DFT results

[r2SCAN+U] (201)-oriented GaIrV2O8 surface [C2/m], on: cation: adsorption energy E_ads of H2O on a surface metal or metalloid cation = -0.89 eV, adsorption energy E_ads of NH3 on a surface metal or metalloid cation = -1.30 eV, H2O adsorption energy minus NH3 adsorption energy on a metal/metalloid cation = 0.41 eV